DFT results

- tetragonal Ba2MgAl3Sn4 (#115): DFT-r2SCAN product of resistivity and electron mean free path along the least favourable axis 255 ×10⁻¹⁶ Ω m²
- La3Pd7Ge4 (C2/m): DFT-r2SCAN product of resistivity and electron mean free path along the least favourable axis 35.9 ×10⁻¹⁶ Ω m²
- orthorhombic Sr3Ag5In6 (#59): DFT-r2SCAN product of resistivity and electron mean free path along the least favourable axis 40.2 ×10⁻¹⁶ Ω m²
- tetragonal MnNi9Zn2 (#123): DFT-r2SCAN product of resistivity and electron mean free path along the least favourable axis 10.6 ×10⁻¹⁶ Ω m², transport spin polarization 39 %
- orthorhombic Y3P2 (#62): DFT-r2SCAN product of resistivity and electron mean free path along the least favourable axis 77.5 ×10⁻¹⁶ Ω m²